Computed values

| Compound | Symmetry | Case | Method | Remark | Result |
|---|---|---|---|---|---|
| In2Al2As3N | Amm2 | - | DFT (r2SCAN) | - | mean atomic volume 22 Å^3/atom |
| Ba4Bi2O | I4mm | - | r²SCAN+rVV10 and r²SCAN | - | largest longitudinal piezoelectric stress constant 0.73 C/m2; highest longitudinal piezoelectric charge constant d 17.3 pC/N; maximum piezoelectric strain constant in shear 15.4 pC/N; absolute value of the hydrostatic piezoelectric modulus dh 9.0 pC/N; maximum longitudinal piezoelectric voltage coefficient 97.8 mV m/N; highest thickness coupling coefficient k_t² 5.9 % |
| BaRh12B6 | R-3m | - | DFT (r2SCAN) | - | plasma energy 3.13 eV; Fermi-surface rms average of vF 2.48 ×10⁵ m/s; figure of merit ρ0λ 14.1 ×10⁻¹⁶ Ω m²; ħω_p,min 2.90 eV; largest principal plasma frequency 3.55 eV; resistivity × MFP along the best axis 12.1 ×10⁻¹⁶ Ω m² |
| ZrAtBr3 | Cc | - | r²SCAN+rVV10 | - | energy above the hull (EAH) 10 meV/atom; ρ_calc 5.01 g/cc; E_form (SOC) -1.343 eV atom⁻¹ |
| amorphous C53H19Si19O9 at 2.348 g/cm³ | - | - | r²SCAN+rVV10 | a learned potential made the glass | Young's modulus 172.458 GPa; average coordination number 3.382; avg. bond length 1.673 angstrom; formation energy -0.093 eV atom⁻¹; hydrostatic pressure 2.540 GPa |
| Ag2CdSiTe4 | I-42m | neutral Te vacancy, tellurium chemical potential at its upper limit | r²SCAN+rVV10 | - | formation enthalpy 1.8 eV |
| Y4MgAgAl2 | R-3m | - | DFT (r2SCAN) | - | bulk elastic modulus 63 GPa |
| Ba2La2MgTi3O12 | R-3m | - | DFT (r2SCAN) | - | ρ_calc 6.09 g/cc; decomposition energy (negative if stable) 23 meV/atom; atomization energy per atom 6.55 eV atom⁻¹ |
| Mg2AuAlSe4 | I-42m | (001) facet, outermost layer a half-occupied layer of Mg, subsurface 2 Se, from the bulk band edges | hybrid DFT (HSE06) | - | CBM depth below vacuum 4.8 eV |
| ordered Sr0.5Ca1.5Ge | Pmc21 | B atom occupying a Ge lattice site, 2a site at x = 0, y = 0.36, z = 0.76, growth conditions giving the lowest defect formation energy | r²SCAN with HSE06 band edges | - | defect formation energy E^f for a mid-gap Fermi level 1.87 eV |
| germanium-selenium glass (5 at.% Ge and 95 at.% Se) | - | - | r²SCAN+rVV10 | a learned potential made the glass | volumetric mass density 4.189 g/cc; Young's modulus 11.648 GPa; average coordination number 2.100; avg. bond length 2.362 angstrom; formation energy 0.050 eV atom⁻¹ |
| Rb2Th2S5 | Cmce | - | r²SCAN+rVV10 | - | calculated minimum direct band gap with spin-orbit coupling 1.43 eV |